Computed values

orthorhombic La2OS2 [Ibam] | r2SCAN meta-GGA | electron effective mass along b: 0.39 m_0 | me* along c: 0.39 m_0 | electron effective mass along [100]: 0.87 m_0
monoclinic YCsP2Se4S3 [C2] | r2SCAN+rVV10 | effective mass of electrons at an angle of 12° to the normal of the (100) plane: 0.30 m_0 | electron effective mass along b: 0.70 m_0 | electron effective mass me* at 12° from c: 3.3 m_0
monoclinic RuPtO4 [P2_1/c] | r2SCAN meta-GGA | electron effective mass along b: 0.74 m_0 | electron mass 12° off the [10−1] direction: 0.75 m_0 | electron mass 12° off the [101] direction: 0.88 m_0
Rb2Y2PuS6 [C2/m] | r2SCAN+rVV10 | electron effective mass along [100]: 25 m_0
Na2Sc2ZrS6 [C2/m] | r2SCAN meta-GGA | me* (3° from [100]): 0.56 m_0 | electron effective mass along b: 0.69 m_0 | electron mass 3° off the ab-plane normal: 1.4 m_0
monoclinic Tl4SiS4 [Cc] | r2SCAN+rVV10 | electron effective mass along b: 0.59 m_0 | electron mass 12° off the [101] direction: 0.68 m_0 | electron mass 18° off the [10−1] direction: 1.6 m_0
tetragonal CuCs2Cl5 [I4mm] | r2SCAN+rVV10 | effective mass of conduction electrons within the a–b plane: 5.3 m_0
orthorhombic PbBaGeO4 [P2_12_12_1] | r2SCAN meta-GGA | electron effective mass along [100]: 0.96 m_0 | electron effective mass along b: 2.9 m_0 | me* along c: 3.8 m_0
triclinic BiMg3Sb [P-1] | r2SCAN+rVV10 | me* (5° from [100]): 0.27 m_0 | electron effective mass me* at 5° from c: 0.31 m_0 | effective electron mass at 2° to the b* axis: 0.79 m_0
tetragonal MoTaMgO6 [P4_2nm] | r2SCAN+U | effective mass of conduction electrons within the a–b plane: 3.0 m_0 | me* along c: 1.6 m_0
BiO(IO3) [Pca21] | r2SCAN+rVV10 | me* along c: 0.33 m_0 | electron effective mass along [100]: 0.46 m_0 | electron effective mass along b: 1.1 m_0
monoclinic Ho2PmK3Se6 [C2/m] | r2SCAN+rVV10 | electron effective mass along b: 0.46 m_0 | electron effective mass along [100]: 0.46 m_0 | out-of-plane (⊥ ab) electron effective mass m*: 0.72 m_0
tetragonal AlMg2AgS4 [I-42m] | r2SCAN meta-GGA | effective mass of conduction electrons within the a–b plane: 0.27 m_0 | me* along c: 0.28 m_0
C12H22N2O2S2 [P-1] | r2SCAN+rVV10 | electron mass 8° off the ab-plane normal: 5.2 m_0 | effective mass of electrons at an angle of 21° to the normal of the (100) plane: 9.8 m_0 | electron mass 15° off the [1−10] direction: 14 m_0
monoclinic ZnNaPO4 [P2_1/c] | r2SCAN meta-GGA | effective mass of electrons at an angle of 12° to the normal of the (100) plane: 0.49 m_0 | electron effective mass along b: 0.50 m_0 | electron effective mass me* at 12° from c: 0.52 m_0
triclinic NbSeO5 [P1] | r2SCAN+rVV10 | electron mass 14° off the [10−1] direction: 2.2 m_0 | electron mass 9° off the [111] direction: 2.6 m_0 | electron mass 24° off the [1−10] direction: 7.9 m_0
BaMnS3 [Pnma] | r2SCAN meta-GGA | electron effective mass along [100]: 0.92 m_0 | electron effective mass along b: 2.1 m_0 | me* along c: 10 m_0
Ba5Si8O21 [C2/c] | r2SCAN meta-GGA | electron effective mass me* at 13° from c: 0.44 m_0 | effective mass of electrons at an angle of 13° to the normal of the (100) plane: 0.49 m_0 | electron effective mass along b: 0.51 m_0
rhombohedral ZnK2Rb2Sb2 [R-3m] | r2SCAN+rVV10 | effective mass of conduction electrons within the a–b plane: 0.28 m_0 | me* along c: 0.24 m_0
MnAl6Si4O19 [P21/m] | r2SCAN+U | electron effective mass along b: 8.9 m_0
Ba3LaYS6 [R-3c] | r2SCAN+rVV10 | effective mass of conduction electrons within the a–b plane: 5.0 m_0 | me* along c: 0.48 m_0
monoclinic PaMnP2N6 [C2/c] | r2SCAN meta-GGA | electron mass 25° off the ab-plane normal: 2.0 m_0 | electron effective mass along b: 6.4 m_0 | electron mass 2° off the [10−1] direction: 9.3 m_0
NbSbO4 [Cm] | r2SCAN meta-GGA | electron effective mass along b: 0.69 m_0 | me* along c: 0.75 m_0 | electron effective mass perpendicular to the bc plane: 7.5 m_0
orthorhombic HgCsTe [Immm] | r2SCAN+rVV10 | electron effective mass along [100]: 0.17 m_0 | me* along c: 0.20 m_0 | electron effective mass along b: 24 m_0